Calculations on Cs2CaClI3 in Immm with MACE-MPA-0 (machine-learned potential) yield a cell volume V of 667.7 Å³, a number of formula units Z of 2 and a volume per atom of 47.69 Å³.
Calculations on Co4Fe5Ge3O16 in Pm with r²SCAN+U yield a unit cell volume (Z = 1) of 295.1 Å³.